Computed values

* rhombohedral perovskite LaAlO3, pair made of a missing Al atom and Hf at the Al position (V_Al–Hf_Al): HSE06 (remark: the host may rearrange around Hf_Al–v_Al(+1); a level of Hf_Al–v_Al may be missing) total magnetization for charge state q = +1 1 μ_B
* Ag2HgSiTe3Se [Cm]: r2SCAN + spin-orbit coupling (remark: The undoped crystal's own electrons and holes change the coefficient by 10 μV/K or more up to 10¹⁸ per cm³ at 600 K and up to 10¹⁹ at 900 K, and the second set's often at heavier doping and lower temperature too. Those values, of which some even have their sign reversed, hang on the gap, and on giving electrons and holes the same relaxation time. r2SCAN usually makes a gap too narrow. HSE06 gives these bands a gap of 0.83 eV) electrical conductivity per relaxation time σ/τ of the undoped material in its most conductive direction at room temperature 0.00035 ×10¹⁸ per Ω m s, electrical conductivity per relaxation time σ/τ of the undoped material in its most conductive direction at 600 K 0.082 ×10¹⁸ per Ω m s, electrical conductivity per relaxation time σ/τ of the undoped material in its most conductive direction at 900 K 0.75 ×10¹⁸ per Ω m s, σ2/τ (undoped, 300 K) 0.00014 ×10¹⁸ per Ω m s, σ2/τ (undoped, 600 K) 0.033 ×10¹⁸ per Ω m s, σ2/τ (undoped, 900 K) 0.30 ×10¹⁸ per Ω m s
* cubic AlAs (110) covered by tetragonal NbPd3 (001): r2SCAN+rVV10 (remark: this method failed a lab check: work of separation) ideal work of separation (W_sep) 2.57 J m⁻²
* SrPO3F [P2_1/c, #14], conduction electrons: HSE06 + spin-orbit coupling thermoelectric power (TEP) at room temperature with doping of 1e+18 per cubic centimetre -399 μV K⁻¹, thermoelectric power (TEP) at room temperature with doping of 1e+19 per cubic centimetre -209 μV K⁻¹, thermoelectric power (TEP) at room temperature with doping of 1e+20 per cubic centimetre -66 μV K⁻¹
* Ba2ZnBiAs [P2_1/m, #11], conduction electrons: r2SCAN + spin-orbit coupling (remark: The undoped crystal's own electrons and holes change the coefficient by 10 μV/K or more up to 10¹⁹ per cm³ at 600 K and up to 10²⁰ at 900 K, and the second set's often at heavier doping and lower temperature too. Those values, of which some even have their sign reversed, hang on the gap, and on giving electrons and holes the same relaxation time. r2SCAN usually makes a gap too narrow. HSE06 gives these bands a gap of 0.57 eV) maximum power factor per unit relaxation time (PF/τ) at room temperature 18 ×10¹⁰ W/(m K² s), maximum power factor per unit relaxation time (PF/τ) at 600 K 39 ×10¹⁰ W/(m K² s), maximum power factor per unit relaxation time (PF/τ) at 900 K 56 ×10¹⁰ W/(m K² s)
* Mo2Ir3Zn [P4/mmm]: r2SCAN EFG asymmetry parameter η at the Mo site 0.00, Vzz at the Zn nucleus -0.19 ×10²¹ V/m², EFG asymmetry parameter η at the Zn site 0.00
* HfTa2CN2 [Immm, #71]: optB88-vdW cell volume per atom 11 Å3/atom
* Li3B7O12 [P-1], holes: r2SCAN + spin-orbit coupling (remark: The holes are so heavy that they may hop rather than move in bands, which the calculation assumes) thermoelectric power (TEP) at room temperature with doping of 1e+18 per cubic centimetre 714 μV K⁻¹, thermoelectric power (TEP) at room temperature with doping of 1e+19 per cubic centimetre 516 μV K⁻¹, thermoelectric power (TEP) at room temperature with doping of 1e+20 per cubic centimetre 318 μV K⁻¹, thermoelectric power (TEP) at room temperature with doping of 1e+21 per cubic centimetre 114 μV K⁻¹